First-principles data

When MgO4S2V2 (C2/m, #12) is calculated with HSE, the theoretical bandgap is 2.39 eV.
We ran r²SCAN on RbBi2(SeO3)F5 (P21/c) and found that its density of states effective mass for electrons is 2.2 m_0, its N_c at 300 K is 8.2e+19 per cm³, its gap to the next-higher conduction band is 0.00 eV, its hole effective mass is 1.0 m_0, its density-of-states mass m_d* for holes is 1.2 m_0 and its VB effective density of states at 300 K is 3.2e+19 per cm³.